First-principles data

LiBSiS4 [I-4] was studied in SevenNet-l3i5 (machine-learned potential), where its bulk modulus equals 43 GPa. AgPtCa2 [P2_1/m] was studied in r²SCAN, where its field gradient Vzz (Ag) equals -6.53 ×10²¹ V/m² and its field gradient's asymmetry (Ag) equals 1. Within r²SCAN, AgBaF5 [C2/c] is found to have an energy above hull of 35 meV/atom, a cohesive energy of 3.81 eV/atom and a density of 5.28 g/cm³. Within r²SCAN, Ti5Se8 [C2/m] is found to have a states at the Fermi level per eV per atom of its element (Ti 3d) of 0.88 and a states at the Fermi level per eV per atom of its element (Se 4p) of 0.071.